With r²SCAN+rVV10 shifted to the HSE06 gap, we obtain for tetragonal RbPdAsS4 in I4/mcm a direct optical absorption onset E_onset at 1 μm⁻¹ of 3.18 eV, a calculated onset–gap separation (E_onset − E_gap) of 0.56 eV, a direct optical absorption onset E_onset at 10 μm⁻¹ of 3.45 eV, a 589 nm absorption coefficient due to k-conserving transitions of 0.00 per μm and an ideal PCE at 0.5 μm absorber thickness (direct transitions only) of 2.8 %.

With r²SCAN+rVV10 shifted to the HSE06 gap, we obtain for TlYZnSe3 in Cmcm a direct optical absorption onset E_onset at 1 μm⁻¹ of 2.84 eV, a calculated onset–gap separation (E_onset − E_gap) of 0.12 eV, a direct optical absorption onset E_onset at 10 μm⁻¹ of 3.34 eV, a 589 nm absorption coefficient due to k-conserving transitions of 0.00 per μm and an ideal PCE at 0.5 μm absorber thickness (direct transitions only) of 6.2 %.

Calculations on monoclinic (NH4)2Mn3(P2O7)2·2H2O in P2_1/c with r²SCAN+U+rVV10 shifted to the HSE06 gap yield a direct optical absorption onset E_onset at 1 μm⁻¹ of 6.31 eV, a calculated onset–gap separation (E_onset − E_gap) of 1.19 eV, a direct optical absorption onset E_onset at 10 μm⁻¹ of 8.24 eV, a 589 nm absorption coefficient due to k-conserving transitions of 0.00 per μm and an ideal PCE at 0.5 μm absorber thickness (direct transitions only) of 0.0 %.

With r²SCAN+U shifted to the HSE06 gap, we obtain for monoclinic MgFeP4O12 in C2/c a direct optical absorption onset E_onset at 1 μm⁻¹ of 5.91 eV, a calculated onset–gap separation (E_onset − E_gap) of 1.42 eV, a direct optical absorption onset E_onset at 10 μm⁻¹ of 7.60 eV, a 589 nm absorption coefficient due to k-conserving transitions of 0.00 per μm and an ideal PCE at 0.5 μm absorber thickness (direct transitions only) of 0.0 %.

Calculations on CsTmCdBr6 in P312 with r²SCAN+rVV10 shifted to the HSE06 gap (remark: 4f levels left out) yield a direct optical absorption onset E_onset at 1 μm⁻¹ of 4.80 eV, a calculated onset–gap separation (E_onset − E_gap) of 0.09 eV, a direct optical absorption onset E_onset at 10 μm⁻¹ of 5.18 eV, a 589 nm absorption coefficient due to k-conserving transitions of 0.00 per μm and an ideal PCE at 0.5 μm absorber thickness (direct transitions only) of 0.0 %.

Calculations on tetragonal Rb2TcBrCl5 in I4mm with r²SCAN+rVV10 shifted to the HSE06 gap yield a direct optical absorption onset E_onset at 1 μm⁻¹ of 3.33 eV, a calculated onset–gap separation (E_onset − E_gap) of 0.18 eV, a direct optical absorption onset E_onset at 10 μm⁻¹ of 3.37 eV, a 589 nm absorption coefficient due to k-conserving transitions of 0.00 per μm and an ideal PCE at 0.5 μm absorber thickness (direct transitions only) of 2.0 %.

Calculations on monoclinic Gd(HF)(BF4)2F in P2_1/m with r²SCAN shifted to the HSE06 gap yield a direct optical absorption onset E_onset at 1 μm⁻¹ of 9.58 eV, a calculated onset–gap separation (E_onset − E_gap) of 0.10 eV, a direct optical absorption onset E_onset at 10 μm⁻¹ of 12.34 eV, a 589 nm absorption coefficient due to k-conserving transitions of 0.00 per μm and an ideal PCE at 0.5 μm absorber thickness (direct transitions only) of 0.0 %.

With r²SCAN shifted to the HSE06 gap, we obtain for orthorhombic Eu(BF4)Cl in Pmn2_1 a direct optical absorption onset E_onset at 1 μm⁻¹ of 4.90 eV, a calculated onset–gap separation (E_onset − E_gap) of 0.08 eV, a direct optical absorption onset E_onset at 10 μm⁻¹ of 5.21 eV, a 589 nm absorption coefficient due to k-conserving transitions of 0.00 per μm and an ideal PCE at 0.5 μm absorber thickness (direct transitions only) of 0.0 %.

Calculations on monoclinic Na2Mn2(C2O4)(SO3)2·2H2O in C2/c with r²SCAN+U+rVV10 shifted to the HSE06 gap yield a direct optical absorption onset E_onset at 1 μm⁻¹ of 4.54 eV, a calculated onset–gap separation (E_onset − E_gap) of 0.84 eV, a direct optical absorption onset E_onset at 10 μm⁻¹ of 6.64 eV, a 589 nm absorption coefficient due to k-conserving transitions of 0.00 per μm and an ideal PCE at 0.5 μm absorber thickness (direct transitions only) of 0.2 %.

Calculations on Cs3BaCa2H9 in P-3m1 with r²SCAN shifted to the HSE06 gap yield a direct optical absorption onset E_onset at 1 μm⁻¹ of 3.78 eV, a calculated onset–gap separation (E_onset − E_gap) of 0.02 eV, a direct optical absorption onset E_onset at 10 μm⁻¹ of 4.29 eV, a 589 nm absorption coefficient due to k-conserving transitions of 0.00 per μm and an ideal PCE at 0.5 μm absorber thickness (direct transitions only) of 0.3 %.

Calculations on MnH2P4O12 in P21/c with r²SCAN+U shifted to the HSE06 gap yield a direct optical absorption onset E_onset at 1 μm⁻¹ of 6.78 eV, a calculated onset–gap separation (E_onset − E_gap) of 0.99 eV, a direct optical absorption onset E_onset at 10 μm⁻¹ of 8.70 eV, a 589 nm absorption coefficient due to k-conserving transitions of 0.00 per μm and an ideal PCE at 0.5 μm absorber thickness (direct transitions only) of 0.0 %.

With r²SCAN+rVV10 shifted to the HSE06 gap, we obtain for monoclinic InBr2Cl in C2 a direct optical absorption onset E_onset at 1 μm⁻¹ of 4.17 eV, a calculated onset–gap separation (E_onset − E_gap) of 0.31 eV, a direct optical absorption onset E_onset at 10 μm⁻¹ of 4.58 eV, a 589 nm absorption coefficient due to k-conserving transitions of 0.00 per μm and an ideal PCE at 0.5 μm absorber thickness (direct transitions only) of 0.0 %.

Calculations on SrCaMn(PO4)2 in P-1 with r²SCAN+U shifted to the HSE06 gap yield a direct optical absorption onset E_onset at 1 μm⁻¹ of 6.45 eV, a calculated onset–gap separation (E_onset − E_gap) of 0.92 eV, a direct optical absorption onset E_onset at 10 μm⁻¹ of 7.33 eV, a 589 nm absorption coefficient due to k-conserving transitions of 0.00 per μm and an ideal PCE at 0.5 μm absorber thickness (direct transitions only) of 0.0 %.

With r²SCAN shifted to the HSE06 gap, we obtain for tetragonal ordered Rb0.75Na0.25F in I4/mmm a direct optical absorption onset E_onset at 1 μm⁻¹ of 7.63 eV, a calculated onset–gap separation (E_onset − E_gap) of 0.17 eV, a direct optical absorption onset E_onset at 10 μm⁻¹ of 8.49 eV, a 589 nm absorption coefficient due to k-conserving transitions of 0.00 per μm and an ideal PCE at 0.5 μm absorber thickness (direct transitions only) of 0.0 %.

Calculations on C16H16CaO5S in Cmc21 with r²SCAN+rVV10 shifted to the HSE06 gap yield a direct optical absorption onset E_onset at 1 μm⁻¹ of 5.12 eV, a calculated onset–gap separation (E_onset − E_gap) of 0.15 eV, a direct optical absorption onset E_onset at 10 μm⁻¹ of 5.42 eV, a 589 nm absorption coefficient due to k-conserving transitions of 0.00 per μm and an ideal PCE at 0.5 μm absorber thickness (direct transitions only) of 0.0 %.

With r²SCAN+U shifted to the HSE06 gap, we obtain for monoclinic Li2VOF4 in Cc a direct optical absorption onset E_onset at 1 μm⁻¹ of 3.80 eV, a calculated onset–gap separation (E_onset − E_gap) of 0.34 eV, a direct optical absorption onset E_onset at 10 μm⁻¹ of 5.95 eV, a 589 nm absorption coefficient due to k-conserving transitions of 0.00 per μm and an ideal PCE at 0.5 μm absorber thickness (direct transitions only) of 0.5 %.